BaGa2B2O7 (Cmcm, no. 63)
functional: r2SCAN
shear modulus: 35.1 GPa
Young's modulus E: 93.1 GPa
ν: 0.33
D_calc: 4.59 g/cm³
bulk modulus of elasticity: 85.6 GPa
universal anisotropy index A^U: 1.9

Sc2ZrPtO (P4/mmm, no. 123)
functional: r2SCAN
absolute value of the nuclear quadrupole coupling constant of zirconium: 0.697 MHz
highest Zr NQR frequency: 0.209 MHz
principal component of the electric field gradient at the oxygen site: 0.84 ×10²¹ V/m²
EFG asymmetry parameter η at the O site: 0.00
absolute value of the nuclear quadrupole coupling constant of oxygen: 0.523 MHz
highest O NQR frequency: 0.157 MHz

AgBiS2 (R-3m, no. 166)
functional: r2SCAN
bulk modulus: 68 GPa

ZrPdAu (I4mm, no. 107)
functional: r2SCAN
density of electronic states at ε_F: 0.38 per eV per atom

Ag4SbSe4 (C2/m, no. 12)
functional: r2SCAN+rVV10
average Bader charge of Ag: 0.31 e
average Bader charge of Sb: 1.04 e
average Bader charge of Se: -0.57 e

CaAu3Al7(10-11) surface (R-3c, no. 167), Al termination above Al and AuAl
functional: r2SCAN
electron work function: 4.36 eV

Fe5S6 (P-31c, no. 163)
functional: PBEsol
cell volume per atom: 12.7 Å³/atom

MgCd2O3 (Cc)
functional: r2SCAN
NLO coefficient d_powder: 16.9 pm/V
d_max for E(2ω) ∥ E(ω): 29.1 pm/V
Miller's rule coefficient Δ: 0.407 pm/V